DFT results

compound & space group & theory & remark & result \\
\hline
PrScS3 & Pnma & DFT-HSE06 & 4f levels left out & calculated lowest direct bandgap 2.85 eV \\
monoclinic ordered HfRhSb$_{0.5}$As$_{0.5}$ & Pm & DFT-r2SCAN & - & average QTAIM atomic volume of Hf 14.4 Å^3; average QTAIM atomic volume of Rh 20.7 Å^3; average QTAIM atomic volume of Sb 24.6 Å^3; average QTAIM atomic volume of As 22.1 Å^3 \\
triclinic strontium copper oxide Sr$_5$Cu$_6$O$_{14}$ & P$\bar{1}$ & r2SCAN+U & - & formation energy per atom -1.65 eV atom⁻¹ \\
amorphous Sb$_{49}$Te$_{51}$ & - & r2SCAN+rVV10 & a learned potential made the glass; this method failed its lab check; its conductivities tend to be low & Allen–Feldman (AF) thermal conductivity at T = 300 K 0.166 W/(m K); α(300 K) 0.143 mm²/s \\
rhombohedral Li$_2$Ca(CO$_3$)$_2$ & R$\bar{3}$ & r2SCAN+rVV10 & - & convex hull distance ΔE$_{hull}$ 40 meV/atom; cohesive energy E$_c$ 5.66 eV atom⁻¹; crystallographic density D$_x$ 2.53 g/cm³ \\
tetragonal Ba-Au-Sn compound BaAu$_3$Sn & P4/nmm & DFT-r2SCAN & - & principal EFG component V$_{zz}$ at the Ba site 1.06 ×10²¹ V/m²; electric field gradient asymmetry η at the barium nucleus 0.00; Ba quadrupolar coupling magnitude 6.03 MHz; frequency of the uppermost Ba NQR line 3.02 MHz; principal EFG component V$_{zz}$ at the Sn site 5.19 ×10²¹ V/m²; electric field gradient asymmetry η at the tin nucleus 0.00 \\
tetragonal aluminum iridium oxide Al$_2$IrO$_6$ & P4$_2$/mnm & DFT-r2SCAN & without LO-TO splitting & top zone-centre optical mode 821 1/cm \\
tetragonal Y-Cu-Au compound Y$_5$CuAu$_4$ & P4/mmm & DFT-r2SCAN & - & unscreened Drude plasma frequency ħω_p 4.99 eV; minimum unscreened plasma energy over polarizations 4.43 eV; lowest plasmon excitation energy 12.04 eV; quasi-static Q$_{LSPR}$ (−ε$_1$/ε$_2$) at 633 nm 0.64; total solar absorptance of an opaque surface 38 %; VLT (10 nm film) 54 % \\